First-principles data

crystal, space group, theory, result
Pd₅PtCu₂, I4/mmm, DFT-HSE06, conventional cell volume 227.6 Å³; number of formula units Z 2
Ge3Sn3N8, Pm, DFT-PBE, cell volume 207.7 Å³; number of atoms in the cell 14; volume per atom 14.84 Å³
V₃Ta₅, P4/mmm, PET-OMat-S (machine-learned potential), unit cell volume (Z = 1) 132.2 Å³; volume per atom 16.52 Å³
La3MnC3, Cmcm, DFT-r2SCAN, volume of the unit cell 524.2 Å³; number of atoms in the cell 28